Simulation summary

Ti3SiC in #221 by PBEsol+DMFT => Sommerfeld constant 12.385 mJ/(mol K²)